| crystal | symmetry | method | band gap pressure coefficient [meV/GPa] | calculated ∂Eg/∂(ln V) [eV] | calculated volume deformation potential of the minimum direct band gap [eV] | relative change in magnetic moment per unit volumetric strain, (dM/M)/(dV/V) | bulk modulus [GPa] |
|---|---|---|---|---|---|---|---|
| C15H24CrN3 | R3, #146 | r2SCAN+rVV10 | -23.7 | 0.28 | -0.41 | 0.02 | 11.7 |